DFT results

NaW2O2Br6 [Imm2]; r2SCAN+U+rVV10; sizes of spin moments (with spin-orbit coupling, W): 0.65 μB; sizes of spin moments (with spin-orbit coupling, O): 0.14 μB
MnNiIrGa [I-4m2]; DFT-r2SCAN; sizes of spin moments (with spin-orbit coupling, Mn): 3.65 μB
Na2PuTiSe4 [P2/m]; DFT-r2SCAN; sizes of spin moments (with spin-orbit coupling, Pu): 4.43 μB; sizes of spin moments (with spin-orbit coupling, Ti): 1.08 μB; net spin moment (with spin-orbit coupling): 5.84 μB per formula unit
CuIr2O6 [P42/mnm]; r2SCAN+U; sizes of spin moments (with spin-orbit coupling, Cu): 0.74 μB
TlNp2F8 [C2/m]; DFT-r2SCAN; sizes of spin moments (with spin-orbit coupling, Np): 2.93 μB; net spin moment (with spin-orbit coupling): 6.74 μB per formula unit
ZnCm2(SO4)2(TeO3)2 [P-1]; DFT-r2SCAN; sizes of spin moments (with spin-orbit coupling, Cm): 6.26 μB
Ca2NiTeO6 [P21/c]; r2SCAN+U; sizes of spin moments (with spin-orbit coupling, Ni): 1.71 μB
Li2CuHgF8 [C2/m]; DFT-r2SCAN; sizes of spin moments (with spin-orbit coupling, Hg): 0.30 μB